Ti₄Rh₃Zn [P4/mmm] by r²SCAN -> energy above hull 73 meV/atom, cohesive energy 5.21 eV/atom, states at Fermi level 0.83 per eV per atom, unenhanced Sommerfeld coefficient 15.60 mJ/(mol K²), density 7.84 g/cm³
Zr₃As₂P [Immm] by r²SCAN -> energy above hull 84 meV/atom, cohesive energy 5.73 eV/atom, states at Fermi level 0.47 per eV per atom, unenhanced Sommerfeld coefficient 6.60 mJ/(mol K²), density 6.36 g/cm³
CaIrAl2 [Pnma] by r²SCAN -> energy above hull 0.0 meV/atom, cohesive energy 4.89 eV/atom, states at Fermi level 0.21 per eV per atom, unenhanced Sommerfeld coefficient 1.92 mJ/(mol K²), density 6.26 g/cm³, formation energy with spin-orbit coupling -0.782 eV/atom
Mg₂MoIr₅B₂ [P4/mbm] by r²SCAN -> energy above hull 39 meV/atom, cohesive energy 6.15 eV/atom, states at Fermi level 0.22 per eV per atom, unenhanced Sommerfeld coefficient 5.1 mJ/(mol K²), density 14 g/cm³, formation energy with spin-orbit coupling -0.432 eV/atom
Sc₄Ti₂C₃S₃ [C2/c] by r²SCAN -> energy above hull 92 meV/atom, cohesive energy 6.25 eV/atom, states at Fermi level 0.33 per eV per atom, unenhanced Sommerfeld coefficient 9.2 mJ/(mol K²), density 3.95 g/cm³
SrLaAg2 [P4/mmm] by r²SCAN -> energy above hull 21 meV/atom, cohesive energy 3.12 eV/atom, states at Fermi level 0.77 per eV per atom, unenhanced Sommerfeld coefficient 7.28 mJ/(mol K²), density 6.36 g/cm³
Sc8Cu2Zn [C2/m] by r²SCAN -> energy above hull 89 meV/atom, cohesive energy 3.87 eV/atom, states at Fermi level 0.82 per eV per atom, unenhanced Sommerfeld coefficient 21.3 mJ/(mol K²), density 3.98 g/cm³
Sr₂Cu₄AgGe₃ [P4̄m2] by r²SCAN -> energy above hull 63 meV/atom, cohesive energy 3.67 eV/atom, states at Fermi level 0.36 per eV per atom, unenhanced Sommerfeld coefficient 8.6 mJ/(mol K²), density 6.69 g/cm³
SrAgMnCl₆ [P3̄1c] by r2SCAN+U+rVV10 -> energy above hull 62 meV/atom, states at Fermi level 0.22 per eV per atom, unenhanced Sommerfeld coefficient 4.59 mJ/(mol K²), density 3.46 g/cm³
Pt₂Zn₃ [Fdd2] by r²SCAN -> energy above hull 68 meV/atom, cohesive energy 3.65 eV/atom, states at Fermi level 0.28 per eV per atom, unenhanced Sommerfeld coefficient 3.30 mJ/(mol K²), density 13.63 g/cm³, formation energy with spin-orbit coupling -0.468 eV/atom
VCr2Ga2 [C2/m] by r²SCAN -> energy above hull 9 meV/atom, cohesive energy 3.64 eV/atom, states at Fermi level 0.17 per eV per atom, unenhanced Sommerfeld coefficient 2.05 mJ/(mol K²), density 6.73 g/cm³
Ba₃Pd₄In₄ [I4̄3m] by r²SCAN -> energy above hull 53 meV/atom, cohesive energy 3.56 eV/atom, states at Fermi level 0.50 per eV per atom, unenhanced Sommerfeld coefficient 12.9 mJ/(mol K²), density 7.26 g/cm³
Co₃Ni₄Rh [C2/m] by r²SCAN -> energy above hull 52 meV/atom, cohesive energy 4.75 eV/atom, states at Fermi level 0.95 per eV per atom, unenhanced Sommerfeld coefficient 18.00 mJ/(mol K²), density 9.60 g/cm³
Pu₄C₂Br₅ [C2/m] by r2SCAN+rVV10 -> energy above hull 0.0 meV/atom, cohesive energy 4.82 eV/atom, states at Fermi level 0.43 per eV per atom, unenhanced Sommerfeld coefficient 11.1 mJ/(mol K²), density 8.53 g/cm³, formation energy with spin-orbit coupling -1.370 eV/atom
Sr3Pd8Cu [R3m] by r²SCAN -> energy above hull 83 meV/atom, cohesive energy 3.96 eV/atom, states at Fermi level 0.51 per eV per atom, unenhanced Sommerfeld coefficient 14.5 mJ/(mol K²), density 8.44 g/cm³
LaY₂Mg₃Pt₃ [Amm2] by r²SCAN -> energy above hull 11 meV/atom, cohesive energy 4.80 eV/atom, states at Fermi level 0.70 per eV per atom, unenhanced Sommerfeld coefficient 14.94 mJ/(mol K²), density 8.19 g/cm³, formation energy with spin-orbit coupling -0.969 eV/atom